Calculated properties

MACE-MPA-0 (machine-learned potential) predicts that Ru5Co3PtNi (P4mm) has a formation enthalpy of 0.17 eV per atom.